Simulation summary

* NaCl-type indium(III) arsenide: r2SCAN meta-GGA ρph(300 K) along the best-conducting direction (r2SCAN, SOC-corrected where applicable) 33.95 micro-ohm cm